Task: estimate the DFT-r2SCAN result for pyrochlore Sc2Si2O7.
Answer: self-trapping energy E_ST for electrons 0.60 eV and self-trapped electron level depth 1.41 eV